Computed values

YAuOSe (space group Cmme) | MACE-MPA-0 (machine-learned potential) | conventional cell volume (Z = 4) 306.9 Å³